r2SCAN predicts that GaAl$_3$N$_3$As in Pm has a cell volume of 105.1 Å³ and a number of atoms in the cell of 8.
PET-OMAD-S (machine-learned potential) gives CsAgTe in P$\bar{6}$m2 a unit-cell volume of 108.6 Å³ and a number of formula units Z of 1.
PBE+D3(BJ) predicts that Pt$_3$Se$_4$Te$_2$ in P3m1 has a unit cell volume (Z = 1) of 190.2 Å³.
PET-OMat-S (machine-learned potential) gives FeIr$_2$ in Fmmm a cell volume of 158.3 Å³ and a number of atoms in the cell of 12.
PET-MAD-S 1.6 (machine-learned potential) gives vacancy-ordered double perovskite Cs$_2$SnCl$_6$ a unit cell volume of 1149 Å³, a number of atoms in the cell of 36 and a volume per atom of 31.90 Å³.
r²SCAN+rVV10 gives Na$_2$MoS$_4$ in P2$_1$/m a volume of the conventional unit cell (14 atoms) of 331.8 Å³ and a volume per atom of 23.70 Å³.
r2SCAN gives MoP in P-6m2 a volume of the conventional unit cell (Z = 1) of 28.93 Å³ and a volume per atom of 14.47 Å³.
r2SCAN predicts that Ta2FeIr3 in Cmmm has a unit-cell volume of 175.3 Å³, a number of atoms in the cell of 12 and a volume per atom of 14.61 Å³.
r2SCAN gives CoGaSn in Pnma a unit cell volume of 200.0 Å³ and a number of formula units Z of 4.
r2SCAN gives TaMoIr2 in I4/mmm a unit cell volume (Z = 2) of 122.2 Å³.
PBE gives HfZr3O8 in P-42m a unit cell volume of 137.6 Å³, a number of formula units Z of 1 and a volume per atom of 11.47 Å³.
r²SCAN+rVV10 gives Mg$_2$(BO$_3$)(OH) in P2$_1$ a volume of the unit cell of 191.8 Å³, a number of formula units Z of 2 and a volume per atom of 11.99 Å³.
PBEsol predicts that MnSe in P6$_3$/mmc (remark: not the ground state) has a unit cell volume of 69.19 Å³ and a number of formula units Z of 2.
r2SCAN predicts that cubic RuSe$_2$ has a unit cell volume (12 atoms) of 212.9 Å³.
r2SCAN gives MgGa$_2$GeN$_4$ in I$\bar{4}$2m a cell volume of 185.0 Å³, a number of atoms in the cell of 16 and a volume per atom of 11.56 Å³.
HSE06+D3 gives C$_{10}$H$_4$F$_2$O$_2$Te in Pnma a conventional cell volume (Z = 4) of 953.5 Å³ and a volume per atom of 12.55 Å³.
MACE-MPA-0 (machine-learned potential) predicts that K$_4$Na$_3$AgO$_4$ in I$\bar{4}$2m has a volume of the conventional unit cell (Z = 2) of 420.8 Å³.
r2SCAN gives Ca$_2$P$_2$Se$_6$ in P2$_1$/c a conventional cell volume (20 atoms) of 506.4 Å³.
r2SCAN predicts that L12 PdCu3 in Pm-3m has a conventional cell volume (4 atoms) of 49.72 Å³ and a volume per atom of 12.43 Å³.
r2SCAN gives Mg$_{13}$Ag$_3$ in P$\bar{6}$m2 a cell volume V (Z = 1) of 325.1 Å³ and a volume per atom of 20.32 Å³.
r2SCAN predicts that PbAl$_2$SnO$_6$ in Amm2 has a unit cell volume (20 atoms) of 225.9 Å³.
PBEsol predicts that SnSb in I$\bar{4}$m2 has a unit cell volume of 110.9 Å³ and a number of formula units Z of 2.
r²SCAN+D3(BJ) predicts that Ag$_4$O$_3$ in I4$_1$/amd has a cell volume (Z = 4) of 445.1 Å³.
RPBE predicts that Sn$_2$Ge$_3$Si$_3$ in P3m1 has a volume of the conventional unit cell of 208.1 Å³, a number of formula units Z of 1 and a volume per atom of 26.02 Å³.